crystal & symmetry & functional & remark & result \\
\hline
a-SiC:H (26 at.% Si, 58 at.% C and 16 at.% H, 2.070 g/cm3) & - & r2SCAN+rVV10 & a learned potential made the glass & E-modulus 143.875 GPa; mean bond distance 1.771 Å; ΔE_f 0.369 eV per atom; calculated pressure -1.722 GPa \\
a-SiC:H (13 at.% Si, 61 at.% C and 26 at.% H, 2.072 g/cm3) & - & r2SCAN+rVV10 & a learned potential made the glass & E-modulus 147.344 GPa; mean coordination number (MCN) 3.399; mean bond distance 1.644 Å; ΔE_f 0.284 eV per atom; calculated pressure 2.447 GPa \\
LaCu3Cr4O12 & Im-3 & r2SCAN+U & - & E-modulus 312 GPa \\
InCdMgCuSe4 & No. 82 & r2SCAN+rVV10 & - & E-modulus 50 GPa \\
Sr2Pt3CuAl4 & P-4m2 & r2SCAN meta-GGA & - & E-modulus 65.0 GPa; transverse contraction ratio 0.39; density ρ 7.90 g/cm³; modulus of hydrostatic compression 98.1 GPa; bulk-to-shear modulus ratio 4.20 \\